Within r2SCAN, Al5PtY (P4/mmm) is found to have a Fermi-level density of states g(E_F) in the presence of SOC of 0.31 per eV per atom and a cohesive energy with SOC of 4.55 eV/atom.